Calculated properties

[r2SCAN+U] NaMgCo2F8 in Cmmm: volume of the conventional unit cell (24 atoms) = 279.6 Å³
[BEEF-vdW] ordered HgSe0.5Te0.5 in P3m1: volume of the conventional unit cell (8 atoms) = 281.3 Å³, volume per atom = 35.16 Å³
[MACE-MPA-0 (machine-learned potential)] Al4NPAs2 in R3m: cell volume V (hexagonal axes) = 463.0 Å³, number of formula units Z = 3
[r²SCAN] Zr2PbC MAX phase: cell volume = 149.4 Å³, number of formula units Z = 2